HSEsol predicts that AlInMgTe4 (space group No. 82) has a volume of the conventional unit cell (Z = 2) of 460.2 Å³ and a volume per atom of 32.87 Å³.
HSE06+D3(BJ) predicts that Al2S3 (space group Cm) has a volume of the conventional unit cell of 187.3 Å³ and a number of atoms in the cell of 10.
r²SCAN predicts that BAl2P2As (space group No. 156) has a volume of the conventional unit cell (Z = 1) of 110.0 Å³ and a volume per atom of 18.34 Å³.
PET-OMat-S (machine-learned potential) predicts that CoFe (space group No. 166) has a volume of the conventional unit cell (hexagonal axes, 6 atoms) of 67.94 Å³.
r²SCAN gives Mg2AuGa8 (space group P4/mmm) a volume of the conventional unit cell of 200.3 Å³ and a number of atoms in the cell of 11.
PBEsol gives GeSiO4 (space group No. 65) a volume of the conventional unit cell of 103.4 Å³, a number of formula units Z of 2 and a volume per atom of 8.616 Å³.
HSEsol predicts that AlCuW (space group No. 69) has a volume of the conventional unit cell (24 atoms) of 336.0 Å³.
r²SCAN predicts that Cu4TiS4 (space group I-42m) has a volume of the conventional unit cell of 308.9 Å³ and a number of atoms in the cell of 18.